DFT results

Q: What does r²SCAN+U give for VAsO4 (space group I4_1md)?
A: The ΔEf is -1.90 eV per atom.

Task: estimate the DFT-LDA result for Mg2PtPd (space group P4/mmm) (remark: doubtful: it includes the strain energy of another functional's geometry).
Answer: ΔEf -0.78 eV per atom

Task: estimate the MACE-MPA-0 (machine-learned potential) result for Sr4Hf3O10 (space group I4/mmm).
Answer: ΔEf -3.45 eV per atom

Task: estimate the r²SCAN+rVV10 result for La5As4N (space group I4).
Answer: ΔEf -1.68 eV per atom

Q: What does r2SCAN meta-GGA give for Zr3ZnAl (space group Cmcm)?
A: The ΔEf is -0.29 eV per atom.

Task: estimate the PET-MAD-S 1.6 (machine-learned potential) result for ordered Ca2CdSb0.5As0.5Bi (space group Cm).
Answer: ΔEf -0.92 eV per atom

Q: What does r2SCAN meta-GGA give for Li2RhNpO6 (space group P2_1/c)?
A: The ΔEf is -2.12 eV per atom.

Task: estimate the r2SCAN meta-GGA result for La5AuZn4 (space group P4/mmm).
Answer: ΔEf -0.43 eV per atom

Q: What does r²SCAN+rVV10 give for CaZn2Sb2 (space group P-3m1)?
A: The ΔEf is -0.55 eV per atom.

Q: What does r2SCAN meta-GGA give for MoCr4Ga (space group F-43m)?
A: The ΔEf is 0.22 eV per atom.

Task: estimate the r2SCAN meta-GGA result for Li6O2(O2) (space group C2/m).
Answer: ΔEf -1.77 eV per atom

Task: estimate the GGA-PBEsol result for GaB2NAs2 (space group P3m1).
Answer: ΔEf -0.21 eV per atom

Q: What does optPBE-vdW give for CaIr2SiGe (space group I4mm)?
A: The ΔEf is -0.78 eV per atom.

Task: estimate the r2SCAN meta-GGA result for MgTi3O6 (space group R-3).
Answer: ΔEf -3.19 eV per atom

Q: What does r2SCAN meta-GGA give for Ti3SnN (space group Cmcm)?
A: The ΔEf is -1.09 eV per atom.

Q: What does mBEEF give for ordered CsSnCl2.5I0.5 (space group Amm2)?
A: The ΔEf is -1.55 eV per atom.

Task: estimate the r²SCAN+rVV10 result for Li2HfI6 (space group R-3).
Answer: ΔEf -1.20 eV per atom

Q: What does r2SCAN meta-GGA give for Mg2Pd5ZnB2 (space group P4/mbm)?
A: The ΔEf is -0.47 eV per atom.

Q: What does revTPSS give for Mg3HfTi2Ir3Ga3 (space group Imm2) (remark: doubtful: it includes the strain energy of another functional's geometry)?
A: The ΔEf is -0.57 eV per atom.

Q: What does SevenNet-0+D3(BJ) (machine-learned potential) give for GaNbO4 (space group C2/m)?
A: The ΔEf is -2.30 eV per atom.

Q: What does revTPSS give for Lu2Bi4O9 (space group C2/m) (remark: doubtful: it includes the strain energy of another functional's geometry)?
A: The ΔEf is -1.96 eV per atom.

Task: estimate the r²SCAN+rVV10 result for PbMgSn2Br8 (space group P2/m).
Answer: ΔEf -1.04 eV per atom

Q: What does HSE06 hybrid DFT give for Nb5Ag (space group P4/mmm)?
A: The ΔEf is 0.14 eV per atom.

Q: What does r2SCAN meta-GGA give for Ca4HfTa3N8 (space group R-3m)?
A: The ΔEf is -1.53 eV per atom.